DFT results

magnesium vanadium oxide (MgV2O5) (Cmcm, No. 63) (pressurized to 12 GPa) was studied in HSE06+BSE, where its Eb (lowest direct exciton) equals 2.435 eV.
Within HSE06+BSE, inverse spinel Mg2TiO4 (Imma) is found to have an Eb (lowest direct exciton) of 1.222 eV, a first bright exciton energy EX of 3.205 eV and a refractive index at 589 nm including excitonic effects of 2.069. When Mg2TiO4 (cubic, Fd-3m) is measured, the refractive index is 1.959 (at 589 nm).
BaSi6N8O (Imm2, No. 44) was studied in HSE06+BSE, where its Eb (lowest direct exciton) equals 0.574 eV, its first bright exciton energy EX equals 5.180 eV and its refractive index at 589 nm including excitonic effects equals 2.105.
Within HSE06+BSE, silver lithium iridium hydride (AgLi2IrH6) (P-3m1, No. 164) (under biaxial strain of -1% in the (0001) plane) is found to have an Eb (lowest direct exciton) of 0.500 eV and a refractive index at 589 nm including excitonic effects of 2.204.
anatase-type zirconia (pressurized to 4 GPa) was studied in HSE06+BSE, where its Eb (lowest direct exciton) equals 0.523 eV and its refractive index at 589 nm including excitonic effects equals 2.147. When ZrO2 (phase not stated) at ambient pressure is measured, the refractive index is 2.19 (average index).
calcium titanium tin oxide (Ca2Ti2SnO8) (C2/m, No. 12) (uniaxial strain ∥ [001]: -1.5%) was studied in HSE06+BSE, where its Eb (lowest direct exciton) equals 1.131 eV, its first bright exciton energy EX equals 3.901 eV and its refractive index at 589 nm including excitonic effects equals 2.132.
Within HSE06+BSE, C6H18N8O6S2 (P-1) (-3.6% biaxial strain in the (001) plane) is found to have an Eb (lowest direct exciton) of 2.219 eV and a first bright exciton energy EX of 3.458 eV.
Within G0W0+BSE, cubic potassium manganese chloride is found to have an Eb (lowest direct exciton) of 1.191 eV and a refractive index at 589 nm including excitonic effects of 1.713.
Within HSE06+BSE, thallium indium chloride (TlInCl6) (C2, No. 5) is found to have an Eb (lowest direct exciton) of 1.355 eV and a first bright exciton energy EX of 2.723 eV.
sodium calcium lutetium hydride (NaCaLuH6) (P-6, No. 174) (under biaxial strain of -1.5% in the (0001) plane, other dimensions fixed) was studied in HSE06+BSE (remark: doubtful), where its Eb (lowest direct exciton) equals 0.484 eV, its first bright exciton energy EX equals 4.266 eV and its refractive index at 589 nm including excitonic effects equals 2.349.
Within G0W0+BSE, scheelite-type strontium molybdate (I41/a, No. 88) is found to have an Eb (lowest direct exciton) of 1.767 eV, a first bright exciton energy EX of 4.626 eV and a refractive index at 589 nm including excitonic effects of 1.915. In the lab, it shows a refractive index of 1.91 (at 589 nm).
sodium strontium tin chloride (Na2SrSnCl6) (R3, No. 146) was studied in HSE06+BSE, where its Eb (lowest direct exciton) equals 0.887 eV, its first bright exciton energy EX equals 3.828 eV and its refractive index at 589 nm including excitonic effects equals 2.024.